Mg at an interstitial site (Mgᵢ) in hexagonal Ta₇InO₁₉ (P6̄c2) was studied in r2SCAN, against HSE06's band edges, where its energy separation between the deepest defect level and the nearest band edge equals 0.53 eV.